Crystal & Space group & Functional & Remark & Result \\
\hline
CoMnF6 & R-3 & r2SCAN & - & magnetic moment per formula unit 0.00 μB \\
ZnSiAsP & Pmm2 & r2SCAN & - & total magnetic moment 0.00 μB/formula unit \\
SnClF & P2$_1$2$_1$2$_1$ & r2SCAN+rVV10 & - & total magnetic moment 0.00 μB per formula unit \\
IrTmO$_4$ & P2/c & r2SCAN & 4f moments left out & total spin moment per formula unit 0.00 μB \\
CuCo$_4$Ti & F$\bar{4}$3m & PBEsol & - & magnetic moment 3.87 μB/formula unit \\
RbCsTe$_3$ & Cmc2$_1$ & r2SCAN+rVV10 & - & total spin moment 0.00 μB/formula unit \\
Sn$_2$Zn$_2$SbP$_3$ & C2 & r2SCAN+rVV10 & - & net moment per formula unit 0.00 μB \\
W$_2$O$_5$Cl$_2$ & Cmm2 & r2SCAN+D4 & - & magnetic moment 0.00 μB/formula unit \\
CoMnSi & P6$_3$/mmc & HSEsol & other calculations of this phase find no net moment & magnetic moment 4.35 μB per formula unit \\
InCo & P6/mmm & PBEsol & - & net magnetic moment 0.94 μB per formula unit \\
CoMn$_6$BaO$_{12}$ & R$\bar{3}$ & r2SCAN & another spin order may be lower & net magnetic moment 25.0 μB per formula unit \\
Co$_5$Pt$_2$Fe$_2$Mn & P4mm & PBEsol & another spin order may be lower & M$_{tot}$ 16.93 μB per formula unit \\
HgF2 & Cmce & r2SCAN & - & total magnetic moment 0.00 μB per formula unit \\
Al$_4$Ba$_3$Ge$_2$ & P$\bar{6}$2m & r2SCAN & - & magnetic moment per formula unit 0.00 μB \\
MoFe2Pt3 & P4/mmm & r2SCAN & other calculations of this phase find no net moment & net moment 7.16 μB/formula unit \\
red bronze KMo3O9 & C2/m & B3LYP & - & net moment 0.00 μB/formula unit \\
Mn$_2$NiS$_4$ & Fd$\bar{3}$m & PBE & - & total spin moment 5.04 μB per formula unit \\
L12 PtNi3 & Pm-3m & PBE & - & magnetic moment per formula unit 2.5 μB \\
NaAc2FeO6 & Fm-3m & HSE06 & not the ground state & M$_{tot}$ 3.0 μB per formula unit \\
Ir$_2$CaSrO$_6$ & Amm2 & PBE & another spin order may be lower & magnetic moment per formula unit 0.70 μB \\
ThPCl & P4/nmm & r2SCAN & - & total magnetic moment 0.00 μB per formula unit \\
MoCoTeO$_6$ & P2$_1$2$_1$2 & r2SCAN+U+rVV10 & - & magnetic moment per formula unit 0.00 μB \\
TeS$_2$ & R$\bar{3}$m & r2SCAN+rVV10 & - & total magnetic moment per formula unit 0.00 μB \\
beta-MnB & - & PBE & - & magnetic moment 1.8 μB per formula unit \\
CrZn$_2$Se$_4$ & P$\bar{4}$2m & rev-vdW-DF2 & another spin order may be lower & magnetic moment 2.00 μB/formula unit \\
CrSr$_2$O$_4$Cl & Pbcm & r2SCAN+U & - & total spin moment 1.00 μB/formula unit \\
Co$_2$NiPt & C2/m & WC & another spin order may be lower & net moment 4.37 μB/formula unit \\
RhIrSi & Pnma & PBE & - & M$_{tot}$ per f.u. 0.00 Bohr magnetons \\
Fe2Co7Pd3 & Cm & r2SCAN & doubtful: it relaxed to a cell whose proportions differ from the given one's by over 8%; another spin order may be lower & net moment 20.24 μB/formula unit \\
WMnCo$_2$P$_2$ & Pmn2$_1$ & r2SCAN & another spin order may be lower & net moment 4.52 μB/formula unit \\
ZrMnCu$_2$S$_4$ & Fmm2 & PBEsol+SOC & - & total spin moment per formula unit 0.00 μB \\
Cs2ZnTe2 & P42/mcm & PBEsol & - & magnetic moment per formula unit 0.00 μB \\